r2SCAN+rVV10 with HSE06 band edges predicts that a trigonal SrMg2Bi2(0001)/hexagonal aluminum nitride (11-20) junction, lattice match 2 has a valence offset (film less substrate) of 2.89 eV and a conduction offset (film less substrate) of -2.19 eV.